Simulation summary

## WSe3 (space group P4/nmm)
DFT (PBEsol) results
remark: doubtful: it relaxed to a cell whose proportions differ from the given one's by over 8%
unit cell volume (Z = 2): 263.2 Å³

## GeS2 (space group No. 122)
MACE-MPA-0 (machine-learned potential) results
unit-cell volume: 304.1 Å³
number of formula units Z: 4
volume per atom: 25.34 Å³

## AlPtW6 (space group No. 200)
PET-MAD-S 1.6 (machine-learned potential) results
cell volume V (8 atoms): 125.1 Å³

## perovskite MgKF3 (space group No. 221)
WC results
volume of the unit cell: 63.92 Å³
number of atoms in the cell: 5
volume per atom: 12.78 Å³

## VNbO4 (space group No. 109)
PET-OMat-S (machine-learned potential) results
unit cell volume (24 atoms): 279.5 Å³

## SnGaEuH (space group No. 156)
r2SCAN meta-GGA results
unit-cell volume (Z = 1): 83.76 Å³

## Au12Ag3Ti (space group No. 123)
r2SCAN meta-GGA results
volume of the unit cell (16 atoms): 278.2 Å³

## Al3GaSc2N6 (space group No. 156)
PW91 results
cell volume V: 117.3 Å³
number of formula units Z: 1
volume per atom: 9.774 Å³

## ZrHf3Cl8 (space group No. 8)
r²SCAN+D3(BJ) results
unit cell volume (24 atoms): 506.5 Å³

## Sr4AsP3F4 (space group No. 8)
HSE06 hybrid DFT results
cell volume V: 472.8 Å³
number of formula units Z: 2

## AgCdAlSe3 (space group Cm)
r²SCAN+D3(BJ)-ATM results
cell volume V (Z = 2): 308.6 Å³
volume per atom: 25.71 Å³

## Ag4Au (space group No. 87)
EAM (force field) results
conventional cell volume (Z = 2): 168.9 Å³
volume per atom: 16.89 Å³

## FrTaN2 (space group I-42d)
r2SCAN meta-GGA results
volume of the unit cell (Z = 4): 353.4 Å³

## InTaZrC (space group No. 187)
DFT (PBEsol) results
volume of the unit cell (Z = 2): 130.7 Å³
volume per atom: 16.34 Å³

## In2SrO4 (space group No. 62)
DFT (PBEsol) results
volume of the unit cell (Z = 4): 369.5 Å³

## Hf2NiS4 (space group No. 8)
r2SCAN meta-GGA results
unit-cell volume: 265.6 Å³
number of formula units Z: 2

## CoLiCsF4 (space group No. 123)
DFT (PBE) results
volume of the unit cell (7 atoms): 118.9 Å³

## CdLiCl3 (space group No. 12)
optB88-vdW results
unit cell volume (20 atoms): 500.7 Å³

## Zn5AuPdMg (space group No. 12)
DFT (PBEsol) results
volume of the conventional unit cell: 486.1 Å³
number of atoms in the cell: 32

## SnPbLa6 (space group No. 123)
DFT (PBE) results
cell volume V: 260.6 Å³
number of atoms in the cell: 8
volume per atom: 32.58 Å³

## Cu2HgGeTe4 (space group C2)
DFT (PBEsol) results
unit cell volume (16 atoms): 449.8 Å³
volume per atom: 28.11 Å³

## C16H14Cl2O2 (space group No. 2)
r²SCAN+rVV10 results
volume of the conventional unit cell (Z = 2): 688.8 Å³

## beta-Cr2N
DFT (PBEsol) results
unit-cell volume (9 atoms): 84.50 Å³

## TiZrCa2O6 (space group No. 123)
r2SCAN meta-GGA results
unit-cell volume: 127.3 Å³
number of formula units Z: 1

## MoW2Ta2 (space group No. 8)
EAM (force field) results
cell volume V (Z = 2): 165.8 Å³

## NbRh (space group Pmma)
HSEsol results
cell volume: 181.2 Å³
number of atoms in the cell: 12
volume per atom: 15.10 Å³

## Li2Mn3CuP3 (space group P4/nmm)
r2SCAN meta-GGA results
conventional cell volume: 282.6 Å³
number of formula units Z: 2

## Sc2TeS2 (space group Immm)
r²SCAN+rVV10 results
cell volume (10 atoms): 248.2 Å³
volume per atom: 24.82 Å³

## Zn3K2N2Te (space group No. 191)
BLYP results
unit-cell volume: 213.7 Å³
number of atoms in the cell: 8

## SnCsS3 (space group No. 2)
DFT (PBEsol) results
unit cell volume (Z = 2): 311.7 Å³
volume per atom: 31.17 Å³

## MgCN2 (space group No. 166)
r2SCAN meta-GGA results
volume of the unit cell (hexagonal axes, 12 atoms): 130.3 Å³
volume per atom: 10.86 Å³

## V2MgO6 (space group No. 12)
PET-MAD-S 1.6 (machine-learned potential) results
cell volume V (18 atoms): 238.4 Å³